hybrid DFT (HSE06) predicts that Cu on Ti's site in amorphous TiO2 (mean over sites) (remark: this method missed its lab check; a learned potential made the glass) has an E_vert(-3→-2) referenced to the valence band maximum of 2.39 eV and an Ec − E_vert(-3→-2) of 1.85 eV.
hybrid DFT (HSE06) gives the silver interstitial in amorphous Sc40O60 (site-averaged) (remark: this method missed its lab check; a learned potential made the glass; often inside a band) an E_vert(+2→+3) referenced to the valence band maximum of -0.29 eV and an Ec − E_vert(+2→+3) of 5.77 eV.
hybrid DFT (HSE06) predicts that the nickel interstitial in amorphous Nb28.57O71.43 (site-averaged) (remark: this method missed its lab check; a learned potential made the glass) has an E_vert(+3→+2) referenced to the valence band maximum of 2.59 eV, an Ec − E_vert(+3→+2) of 1.72 eV, an E_vert(+1→+2) referenced to the valence band maximum of 2.11 eV and an Ec − E_vert(+1→+2) of 2.20 eV.
hybrid DFT (HSE06) gives Ag on Si's site in amorphous SiO2 (mean over sites) (remark: this method missed its lab check; a learned potential made the glass; HSE06 spreads holes too much in silica) an E_vert(-2→-1) referenced to the valence band maximum of 3.39 eV and an Ec − E_vert(-2→-1) of 4.10 eV.
hybrid DFT (HSE06) gives interstitial F in amorphous SrTiO3 (mean over sites) (remark: this method missed its lab check; a learned potential made the glass) an E_vert(0→-1) referenced to the valence band maximum of 3.01 eV and an Ec − E_vert(0→-1) of 1.83 eV.
hybrid DFT (HSE06) predicts that tellurium incorporated on the zirconium site in amorphous Zr33.33O66.67 (site-averaged) (remark: this method missed its lab check; a learned potential made the glass) has an E_vert(0→+1) referenced to the valence band maximum of 0.46 eV, an Ec − E_vert(0→+1) of 4.75 eV, an E_vert(-1→0) referenced to the valence band maximum of 2.38 eV and an Ec − E_vert(-1→0) of 2.83 eV.
hybrid DFT (HSE06) predicts that indium incorporated on the hafnium site in amorphous La18.18Hf18.18O63.64 (site-averaged) (remark: this method missed its lab check; a learned potential made the glass) has an E_vert(-3→-2) referenced to the valence band maximum of 2.15 eV and an Ec − E_vert(-3→-2) of 3.19 eV.
hybrid DFT (HSE06) predicts that Mn on Hf's site in amorphous HfO2 (mean over sites) (remark: this method missed its lab check; a learned potential made the glass) has an E_vert(+1→0) referenced to the valence band maximum of 3.41 eV, an Ec − E_vert(+1→0) of 2.18 eV, an E_vert(0→-1) referenced to the valence band maximum of 3.31 eV, an Ec − E_vert(0→-1) of 2.31 eV, an E_vert(-1→0) referenced to the valence band maximum of 0.26 eV and an Ec − E_vert(-1→0) of 5.36 eV.
hybrid DFT (HSE06) gives nitrogen incorporated on the oxygen site in amorphous Zn20Sn20O60 (site-averaged) (remark: this method missed its lab check; a learned potential made the glass; often inside a band) an E_vert(0→-1) referenced to the valence band maximum of 2.93 eV and an Ec − E_vert(0→-1) of -0.43 eV.